We ran MACE-MPA-0 (machine-learned potential) on Co$_{4}$Al$_{3}$Si (space group P4/mmm) (remark: without LO-TO splitting) and found that its highest phonon wavenumber at q = 0 (without LO–TO splitting) is 396 cm-1.
We ran r2SCAN on La$_{2}$Co$_{5}$Zn$_{5}$ (space group Pmmm) and found that its n(Zn 3d) per atom summed over filled states is 9.9 and its centre of gravity of the occupied Zn 3d states with respect to the Fermi energy is -7.54 eV.
We ran r2SCAN+rVV10 with HSE06 band edges on a R$\bar{3}$m BaTiF$_{6}$(11$\bar{2}$0)/P6$_{3}$/mmc BN(0001) junction and found that its E$_{v}$(BaTiF$_{6}$) - E$_{v}$(BN) is -3.89 eV and its E$_{c}$(BaTiF$_{6}$) - E$_{c}$(BN) is -2.77 eV.
We ran r2SCAN with HSE06 band edges on an yttrium vacancy defect in YB$_{3}$O$_{6}$ (yttrium metaborate) (space group Ibam) (remark: further charges may be stable) and found that its transition level ε(3−/2−) measured from the VBM is 2.83 eV and its transition level ε(3−/2−) measured down from the CBM is 4.09 eV.
When the (111) surface of Bi4V2O11 (space group Cm) (ending in half a plane of O over Bi and Bi, from the bulk band edges) is calculated with HSE06, the CBM depth below vacuum is 2.48 eV.
We ran r2SCAN on RuSb (space group Pnma) (remark: without LO-TO splitting) and found that its highest phonon wavenumber at q = 0 (without LO–TO splitting) is 236 cm-1.
When bromine-site chlorine (next to 1 Fe) in Cs$_{3}$FeBr$_{5}$ (space group I4/mcm) (site fraction 1/20) is calculated with PBEsol, the total spin moment per cell is 16 μB and the largest on-site spin moment is 3.326 μB.
We ran r2SCAN with HSE06 band edges on K vacancy in K2TeO3 (space group P-3) (site 1b at 0 0 0.5) (remark: further charges may be stable) and found that its PL FWHM (300 K, electron capture, initial charge 0) is 0.78 eV.
When the (111) face of Th$_{6}$Mg$_{23}$ (space group Fm$\bar{3}$m) (3 Mg termination above Mg and, on the other side, 3 Th termination above 3 Mg) is calculated with r2SCAN, the average surface energy is 0.94 J/m² and the mean tensile surface stress τ (in-plane average) is 0.1 N/m.
We ran r2SCAN on Sc$_{2}$HfAs$_{3}$ (space group I4/mmm) and found that its abs. cross section per particle volume (small sphere in water, 400–700 nm) is 12 μm²/μm³ and its abs. cross section per particle volume (small sphere in water, 700–1350 nm) is 10 μm²/μm³.
We ran r2SCAN+rVV10 on BiAs$_{3}$S$_{6}$ (space group P2$_{1}$/m) and found that its n(S 3p) per atom summed over filled states is 4.5 and its occupied S 3p band centre relative to the VBM is -2.90 eV.
When CuSiO$_{3}$ (copper metasilicate) (space group Pmma) is calculated with r2SCAN+rVV10, the principal component of the electric field gradient at the copper site is -9.97 ×10²¹ V/m², the quadrupole asymmetry parameter for copper is 0.01, the unsigned quadrupole coupling constant (QCC) of Cu is 53.0 MHz, the highest Cu NQR frequency is 26.5 MHz, the principal component of the electric field gradient at the silicon site is -2.11 ×10²¹ V/m² and the quadrupole asymmetry parameter for silicon is 0.73.
When Y$_{6}$Co$_{2}$Sn (space group Immm) is calculated with r2SCAN, the n(Sn 5p) per atom summed over filled states is 3.2 and the centre of gravity of the occupied Sn 5p states with respect to the Fermi energy is -2.29 eV.
We ran r2SCAN+rVV10 on ReH$_{6}$Cl$_{12}$ (space group P$\bar{1}$) and found that its enthalpy of formation is -0.68 eV/atom.
We ran r2SCAN+rVV10 on C$_{9}$H$_{16}$O$_{5}$Si$_{2}$ (space group C2/c) and found that its principal component of the electric field gradient at the silicon site is -4.29 ×10²¹ V/m² and its quadrupole asymmetry parameter for silicon is 0.42.
We ran HSE06+D3(BJ) on a neutral Ta-on-Zr antisite in ZrTaS2Te2 (space group P3m1) (24-atom cell) and found that its average DOS within approximately ±0.4 eV of the Fermi level is 0.439 states/eV per atom.
When NiPd$_{2}$S$_{2}$ (space group Ibam) is calculated with r2SCAN, the unscreened Drude ħω_p is 3.39 eV, the smallest principal value of unscreened ħω_p is 3.22 eV, the energy of the lowest plasmon mode is 20.07 eV, the plasmonic quality factor −ε$_{1}$/ε$_{2}$ at 633 nm is 0.15, the solar absorptance of an opaque sample is 39 % and the visible light transmission (VLT) through a 10 nm film is 24 %.
We ran r2SCAN on HfTi4Bi (space group C2/m) and found that its principal component of the electric field gradient at the hafnium site is 31.7 ×10²¹ V/m², its quadrupole asymmetry parameter for hafnium is 0.06, its unsigned quadrupole coupling constant (QCC) of Hf is 2580 MHz, its highest Hf NQR frequency is 553 MHz, its principal component of the electric field gradient at the bismuth site is -7.84 ×10²¹ V/m² and its quadrupole asymmetry parameter for bismuth is 0.20.
When Pd$_{9}$Au$_{2}$Zn (space group P4/mmm) is calculated with r2SCAN, the lightness (L*) is 84, the CIE 1976 a* coordinate is 1, the yellowness (b*) is 4 and the CIE 1976 a,b chroma is 4.
We ran r2SCAN on CaLaSn$_{2}$ (space group Amm2) and found that its mass per unit volume is 5.53 g/cm³, its formation energy with respect to competing phases is 32 meV per atom, its cohesive energy is 3.96 eV/atom and its total DOS at the Fermi energy is 0.65 per eV per atom.
When Y3Rh3InSn2 (space group Amm2) is calculated with r2SCAN (remark: metallic, and in good metals electrons carry most of the heat), the B/G ratio is 3.30, the v$_{l}$ is 4.39 km/s, the shear sound velocity is 2.04 km/s, the mean acoustic wave velocity is 2.29 km/s, the Debye temp. is 248 K and the κ$_{min}$ is 0.62 W/mK.
When the 193Ir Mössbauer spectrum of Ca$_{2}$Mg$_{3}$Ir$_{2}$Ga (space group Cm) is calculated with r2SCAN, the average Mössbauer isomer shift (IS) referenced to iridium metal is 1.32 mm/s.
When MnCrAsO$_{6}$ (space group P4$_{2}$nm) is calculated with r2SCAN+U, the compression modulus is 242 GPa.
When Ta$_{4}$MoSe$_{9}$S (space group R3m) is calculated with r2SCAN+rVV10, the Ta 5d contribution to N(E$_{F}$) in states per eV per Ta atom is 1.07, the Mo 4d contribution to N(E$_{F}$) in states per eV per Mo atom is 0.058, the Se 4p contribution to N(E$_{F}$) in states per eV per Se atom is 0.12 and the S 3p contribution to N(E$_{F}$) in states per eV per S atom is 0.19.